crystal; symmetry; method; τe at 2 eV (G₀W₀) [fs]; G₀W₀ IMFP for 2 eV electrons [nm]; G₀W₀ IMFP for 5 eV electrons [nm]; τh at 2 eV (G₀W₀) [fs]; inelastic mean free path (IMFP) of 2 eV holes from G₀W₀ [nm]
Hf₃Te; #221; G0W0@r2SCAN; 5.7; 3.0; 0.6; 2.9; 1.4